Calculated properties

r2SCAN, harmonic predicts that Cs2HfF6 in Fm-3m has a ratio of the lowest phonon gap's upper edge to its lower (1 if there is no gap) by r2SCAN of 1.32, a zero-point energy by r2SCAN of 36.8 meV per atom, a vibrational entropy at 298 K by r2SCAN of 351.9 J/(mol K) and a harmonic heat capacity at 298 K by r2SCAN of 199.8 J/(mol K).
r2SCAN, harmonic predicts that RaIn2Po4 in I422 has a ratio of the lowest phonon gap's upper edge to its lower (1 if there is no gap) by r2SCAN of 1.24, a zero-point energy by r2SCAN of 14.1 meV per atom and a vibrational entropy at 298 K by r2SCAN of 385.0 J/(mol K).
r2SCAN+rVV10, harmonic gives TlScSe2 in P6_3/mmc (element: Tl) a ratio of the lowest phonon gap's upper edge to its lower (1 if there is no gap) by r2SCAN of 1, a zero-point energy by r2SCAN of 23.0 meV per atom, a vibrational entropy at 298 K by r2SCAN of 173.6 J/(mol K), a harmonic heat capacity at 298 K by r2SCAN of 96.0 J/(mol K), a mean frequency of Tl's vibrations by r2SCAN of 41 cm⁻¹ and a root-mean-square displacement of Tl along one axis at 298 K by r2SCAN with dispersion forces of 0.166 Å.
r2SCAN, harmonic predicts that LiBF4 in I4_1/amd has a ratio of the lowest phonon gap's upper edge to its lower (1 if there is no gap) by r2SCAN of 1.18, a zero-point energy by r2SCAN of 78.9 meV per atom and a vibrational entropy at 298 K by r2SCAN of 126.6 J/(mol K).
r2SCAN, harmonic predicts that Zr3Ni3Sb4 in I-43d (element: Sb) has a ratio of the lowest phonon gap's upper edge to its lower (1 if there is no gap) by r2SCAN of 1.13, a zero-point energy by r2SCAN of 29.4 meV per atom, a vibrational entropy at 298 K by r2SCAN of 342 J/(mol K), a mean frequency of Sb's vibrations by r2SCAN of 142 cm⁻¹, a mean force constant of Sb by r2SCAN of 164 N/m and a root-mean-square displacement of Sb along one axis at 0 K by r2SCAN of 0.0336 Å.
r2SCAN, harmonic predicts that RbLa3O5 in R3m has a ratio of the lowest phonon gap's upper edge to its lower (1 if there is no gap) by r2SCAN of 1.05, a zero-point energy by r2SCAN of 42.2 meV per atom and a vibrational entropy at 298 K by r2SCAN of 266.4 J/(mol K).
harmonic phonons (r2SCAN, with PBE+U's Born charges) predicts that VO in Pmmn has a ratio of the lowest phonon gap's upper edge to its lower (1 if there is no gap) by r2SCAN of 1.14, a zero-point energy by r2SCAN of 64.2 meV per atom, a vibrational entropy at 298 K by r2SCAN of 34.6 J/(mol K) and a harmonic heat capacity at 298 K by r2SCAN of 39.2 J/(mol K). Measurements on VO (B1, Fm-3m) find a standard entropy of 38.9 J/(mol K) (298 K). Measurements on VO (Fm-3m) find a heat capacity of 45.5 J/(mol K) (298.15 K).
r2SCAN+rVV10, harmonic gives Pb7PtI16 in P-1 (element: Pt) a ratio of the lowest phonon gap's upper edge to its lower (1 if there is no gap) by r2SCAN of 1.13, a zero-point energy by r2SCAN of 13.0 meV per atom, a vibrational entropy at 298 K by r2SCAN of 1349 J/(mol K), a mean frequency of Pt's vibrations by r2SCAN of 100 cm⁻¹, a mean force constant of Pt by r2SCAN of 158 N/m and a root-mean-square displacement of Pt along one axis at 0 K by r2SCAN of 0.0402 Å.
r2SCAN, harmonic gives CuBeSi in F-43m a ratio of the lowest phonon gap's upper edge to its lower (1 if there is no gap) by r2SCAN of 1.25, a zero-point energy by r2SCAN of 51.8 meV per atom and a vibrational entropy at 298 K by r2SCAN of 66.6 J/(mol K).
r2SCAN, harmonic predicts that Ca2AlSbO6 in P2_1/c (element: Sb) has a ratio of the lowest phonon gap's upper edge to its lower (1 if there is no gap) by r2SCAN of 1.07, a zero-point energy by r2SCAN of 70.2 meV per atom, a vibrational entropy at 298 K by r2SCAN of 170 J/(mol K), a mean frequency of Sb's vibrations by r2SCAN of 256 cm⁻¹, a mean force constant of Sb by r2SCAN of 641 N/m and a root-mean-square displacement of Sb along one axis at 0 K by r2SCAN of 0.0271 Å.
r2SCAN, harmonic gives SrCaPd2H4 in P4/mmm a ratio of the lowest phonon gap's upper edge to its lower (1 if there is no gap) by r2SCAN of 2.11, a zero-point energy by r2SCAN of 86.5 meV per atom, a vibrational entropy at 298 K by r2SCAN of 173.6 J/(mol K) and a harmonic heat capacity at 298 K by r2SCAN of 130.4 J/(mol K).
r2SCAN, harmonic gives TiN in P6_3/mmc a ratio of the lowest phonon gap's upper edge to its lower (1 if there is no gap) by r2SCAN of 1.15, a zero-point energy by r2SCAN of 73.8 meV per atom and a vibrational entropy at 298 K by r2SCAN of 29.4 J/(mol K). In the lab, TiN (NaCl type, Fm-3m) shows a standard entropy of 7.24 cal/(mol K) (298 K).